First-principles data

At the phonons at Γ and the response to a field (r2SCAN+rVV10) level, monoclinic PoSe₂ [C2/m] shows an effective polar phonon energy of 16 meV.